DFT results

At the r²SCAN with HSE06 band edges level, a Nb3Ba gate electrode on SiO2 (remark: a learned potential made the glass; doubtful) shows a p-SBH of 6.283 eV.
According to r²SCAN with HSE06 band edges, Al_Sn in Ag2MgSnS4 [I-4] (in the growth that favours it most) has a defect formation enthalpy with the Fermi energy at midgap of 0.42 eV.
At the r²SCAN level, CuPtAsO6 [P-31c] shows a density of states at the Fermi energy including spin-orbit interaction of 0.39 per eV per atom.
At the PBEsol level, Cs4MgCdSi2 [C2/m] shows a theoretical energy gap of 0.20 eV.
At the r²SCAN+rVV10 level, a (001)-oriented surface of In2Te3 [Cc] (top layer a half layer of In, then Te and, on the other side, top layer a half layer of In, then 2 Te) shows a mean surface energy γ of 0.56 J/m^2 and an isotropic part of the mean tensile surface stress of 0.4 N/m.
At the r²SCAN level, a (100)-oriented surface of YAgSn2S4 [P2/m] (top layer a half layer of YSn, then 2 S, from the bulk band edges) shows a surface electron affinity χ of 3.37 eV.
At the PBEsol+DMFT at 600 K with a fixed double counting level, Nd3CoGe2 [Pnma] (remark: 4f levels left out) shows a smaller of the magnetic-ion shares of the valence and conduction band edge states in DMFT, taken as 0 when no gap exists or a wide band sets it of 0.00 %.
At the r²SCAN shifted to the HSE06 gap level, Ba2SrMoO6 [Fm-3m] shows a n∞ of 2.11, a high-frequency dielectric constant of 4.43, an index of refraction at 589 nm of 2.18, a V-number of 19, an energy at which direct absorption first reaches 1 per micrometre of 3.85 eV and a theoretical excess of the optical onset over the energy gap of 0.39 eV.
At the r²SCAN level, WMnIr2 [P4/mmm] shows a magnetic moment on the tungsten atom of -0.60 μ_B, a magnetic moment on the manganese atom of 2.73 μ_B and a magnetic moment on the iridium atom of -0.17 μ_B.
According to r²SCAN+rVV10 with HSE06 band edges, a MoSi2N4/GeS heterobilayer (remark: this method failed a lab check: barrier for holes) has a valence band step from the top layer to the bottom layer of 0.515 eV.
According to r²SCAN+SOC, Cu3Mn(SeO3)4 [P-1] has a μ₀M_spin of 0.10 T.
According to PBEsol+DMFT at 600 K with a fixed double counting, paramagnetic, C15b CaMgNi4 has a charge gap of the paramagnetic DMFT solution of 0.0 eV, a m*/m_band (DMFT) of 1.56, a Sommerfeld parameter γ per f.u. in dynamical mean-field theory (DMFT) of 27.4 mJ/(mol K²), a maximum DMFT instantaneous local moment √⟨m_z²⟩ of 0.96 μ_B and a largest long-lived local moment of the paramagnet along a single axis from dynamical mean-field theory of 0.13 μ_B.
At the r²SCAN level, the (101) surface of Sr3Al2P4 [C2/c] (ending in Al over P) shows a scalar surface stress ½ Tr f (positive if tensile) of 0.3 N/m.
According to r²SCAN, Y3Mg2TiS8 [R-3m] has an asymptotic Curie temperature of 4.4 K.
According to r²SCAN, BaScV2O8 [P-3m1] has an interband ε2 at 0.5 eV of 4.2, an interband ε2 at 0.75 eV of 0.40, an interband ε2 at 1 eV of 0.29, an interband ε2 at 1.25 eV of 0.20, an interband ε2 at 1.5 eV of 0.15 and an interband ε2 at 2 eV of 0.14.
According to rSCAN, NaZnSb [P4/nmm] (+3% biaxial strain in the (001) plane, other dimensions held) has a density of states N(E) averaged over approximately EF ± 0.2 eV of 0.116 states/eV per atom.
At the r²SCAN level, a (001)-oriented surface of CePdIn4 [Cmcm] (top layer a half layer of CePdIn, then In) shows a shift of the outer Ce atoms toward the vacuum, relative to the slab midplane of -0.50 Å, a shift of the outer Pd atoms toward the vacuum, relative to the slab midplane of -0.70 Å and a shift of the outer In atoms toward the vacuum, relative to the slab midplane of -0.01 Å.
In experiments on AlI3 (P21/c), the formation enthalpy is -72.8 kcal/mol (298 K). At the B3LYP level, AlI3 [P21/c] (remark: it relaxed far from the starting structure) shows a formation energy per atom of -0.92 eV per atom.
At the r²SCAN level, Ni3Au2Ga8 [Cmmm] shows a formation energy per atom of -0.27 eV per atom.
According to GW (G₀W₀@r²SCAN), CsBaBi [Pnma] (start: r²SCAN) has a theoretical energy gap of 1.74 eV.
According to r²SCAN, Sc3Cu9Ga2 [Immm] has an interband ε2 at 3 eV of 9.6 and an interband ε2 at 5 eV of 8.4.
At the r²SCAN with HSE06 band edges level, H_i in La3ZnAlS7 [P6_3] (in the growth that favours it most) shows a defect formation enthalpy with the Fermi energy at midgap of 1.46 eV.
At the r²SCAN level, Co3NiSi4 [P2_1] shows an average volume per atom of 10.6 A^3/atom.
According to r²SCAN, a (010)-oriented surface of Zr2CuGe4 [Cmcm] has a work function of 4.22 eV.